Simulation summary

InMo$_3$Se$_3$ (P6$_3$/m, no. 176) by DFT (r2SCAN) → magnetic moment 0.00 μB per atom
AgMnScBr$_6$ (P$\bar{3}$1c, no. 163) by r2SCAN+U+rVV10 → magnetic moment 0.00 μB per atom
Aurivillius-phase SrBi2Ta2O9 (Cmc21) by hybrid DFT (HSE06) → magnetic moment 0.00 μB per atom
AgHg2GaSe4 (I-42m) by DFT (r2SCAN) → magnetic moment 0.00 μB per atom
CsPu$_3$F$_{10}$ (Cm, no. 8) by DFT (r2SCAN) → magnetic moment 0.00 μB per atom
Ba$_2$GaTe (Cmcm, no. 63) by r2SCAN+rVV10 → magnetic moment 0.00 μB per atom
B2 ruthenium aluminide (Pm$\bar{3}$m, no. 221) by r2SCAN-L → magnetic moment 0.00 μB per atom
CoGe2 (I4/mcm) by DFT (r2SCAN) → magnetic moment 0.00 μB per atom
TaFe2Rh (P4/mmm) by DFT (r2SCAN) → magnetic moment 0.96 μB per atom
Mn$_3$B$_4$ (Immm, no. 71) by WC → magnetic moment 0.75 μB per atom
zinc-blende GaN (F-43m) by HSE06+D3 → magnetic moment 0.00 μB per atom
C$_{15}$H$_{14}$BrCuN$_3$O$_2$ (P$\bar{1}$, no. 2) by r2SCAN+rVV10 → magnetic moment 0.03 μB per atom
LaCu$_6$Ag$_6$ (Immm, no. 71) by DFT-PBEsol → magnetic moment 0.00 μB per atom
Rb$_2$KEuCl$_6$ (R$\bar{3}$m, no. 166) by r2SCAN+rVV10 → magnetic moment 0.60 μB per atom
Ca2VO3 (Immm), +1.6% uniaxial strain along [010] by HISS → magnetic moment 0.00 μB per atom
ZrPdAl (Amm2) by DFT (r2SCAN) → magnetic moment 0.24 μB per atom